Computed values

compound; space group; system; theory; result
Sr2Zn4Ga3Sn; P-4m2; -; hybrid DFT (HSE06); DOS within ~0.2 eV of EF 0.320 states/eV per atom
InWO4; Cmmm; -; TPSS; DOS within ~0.2 eV of EF 0.208 states/eV per atom
Zr2BiSb; R3m; -2.25% uniaxial strain along [0001], other dimensions held; AM05; "DOS within ~0.2 eV of EF 0.297 states/eV per atom; average band velocity magnitude at EF 2.999 10⁵ m/s"
ScAuAgGa; F-43m; -; DFT (PBEsol); "DOS within ~0.2 eV of EF 0.373 states/eV per atom; average band velocity magnitude at EF 6.499 10⁵ m/s; Voigt–Reuss–Hill shear modulus 19.14 GPa; aggregate Young's modulus Y (VRH) 54.44 GPa; elastic stiffness constant C11 121.0 GPa; elastic stiffness constant C12 113.8 GPa"
Ta2Pt3; P3m1; pressurized to 12 GPa; DFT (PBEsol); DOS within ~0.2 eV of EF 0.767 states/eV per atom
Fe3Cu4; R3; -; DFT (PBEsol); "DOS within ~0.2 eV of EF 0.743 states/eV per atom; spin polarisation in the vicinity of the Fermi level -46.78 %; highest spin moment of any atom 2.302 Bohr magnetons"
W4NiGaC2; P-6m2; at the lattice parameters of V4NiGaC2; DFT-LDA; DOS within ~0.2 eV of EF 0.716 states/eV per atom
ordered Sn0.5Si3.5C; Cm; -; DFT (r2SCAN); DOS within ~0.2 eV of EF 0.029 states/eV per atom